{"formula": "RbBC4N4", "sg": "I41/a", "xc": "DFT-r2SCAN", "effective mass of holes in the a–b plane [m_0]": 11, "hole effective mass along c [m_0]": 24}
{"formula": "monoclinic Rb4Sb2S5", "sg": "Cm", "xc": "r2SCAN+rVV10", "hole effective mass m_h* at 5° from [100] [m_0]": 0.99, "hole effective mass along b [m_0]": 2.1, "valence-band hole effective mass at an angle of 5° to the reciprocal axis c* [m_0]": 3.8}
{"formula": "monoclinic thallium lanthanum plutonium selenide (Tl3LaPu2Se6)", "sg": "C2/m", "xc": "r2SCAN+rVV10", "hole effective mass along a* [m_0]": 15, "hole effective mass along b [m_0]": 22, "hole effective mass along c [m_0]": 44}
{"formula": "tetragonal K2ZrI2Cl4", "sg": "I4/mmm", "xc": "r2SCAN+rVV10", "effective mass of holes in the a–b plane [m_0]": 2.5, "hole effective mass along c [m_0]": 0.82}